Within r2SCAN0, Ca7 Hg1 O16 Sr8 (Fmmm) is found to have a volume of the conventional unit cell (Z = 4) of 1969 Å³.
L12 PtPd3 (Pm-3m) was studied in EAM (force field), where its unit cell volume (Z = 1) equals 58.51 Å³ and its volume per atom equals 14.63 Å³.